Calculated properties

At the r²SCAN level, LaNi4Zn8 in I4/mmm shows a unit cell volume of 370.5 Å³, a number of atoms in the cell of 26 and a volume per atom of 14.25 Å³.
At the r²SCAN+U level, NiAc2O4 in I4/mmm shows a unit cell volume (14 atoms) of 204.3 Å³.
At the HSE06 level, HfTiScN in P-3m1 shows a unit cell volume of 128.1 Å³ and a number of formula units Z of 2.
At the MACE-MPA-0 (machine-learned potential) level, Ta2YLaO8 in C2 shows a unit cell volume of 320.3 Å³, a number of formula units Z of 2 and a volume per atom of 13.35 Å³.
According to PET-OMat-S (machine-learned potential), GaCu2Ti in Fm-3m has a unit cell volume (Z = 4) of 217.8 Å³.
At the r²SCAN level, Pt2SrSb2 in C2/m shows a unit cell volume (10 atoms) of 240.5 Å³.
According to r²SCAN, MoAg3O3F3 in R3 has a unit cell volume (hexagonal axes) of 416.4 Å³ and a number of atoms in the cell of 30.
At the PBEsol level, SrTiF6 in R-3m shows a unit cell volume (hexagonal axes) of 308.6 Å³ and a number of formula units Z of 3.
At the PBE level, NiTm2SiO6 in P2_1/c shows a unit cell volume of 206.8 Å³ and a number of atoms in the cell of 20.
At the MACE-MPA-0 (machine-learned potential) level, Sc4ZnMgS8 in F-43m shows a unit cell volume (56 atoms) of 1203 Å³ and a volume per atom of 21.48 Å³.
According to r²SCAN, Hf2CdCaO6 in Pmn2_1 has a unit cell volume of 251.4 Å³ and a number of atoms in the cell of 20.
According to PET-OMAD-S (machine-learned potential), Al2Au5Ca2 in P4/mmm has a unit cell volume (9 atoms) of 178.7 Å³.
At the r²SCAN level, In2Tl2Ba in I4/mmm shows a unit cell volume of 317.4 Å³ and a number of formula units Z of 2.
At the PET-OMAD-S (machine-learned potential) level, InGa2P2As in Imm2 shows a unit cell volume (12 atoms) of 270.9 Å³.
According to WC, ZrTiHf2O8 in Immm has a unit cell volume of 287.8 Å³ and a number of atoms in the cell of 24.
At the r²SCAN level, BaSr5Mg2Ag4 in I4/mmm shows a unit cell volume of 784.7 Å³, a number of formula units Z of 2 and a volume per atom of 32.70 Å³.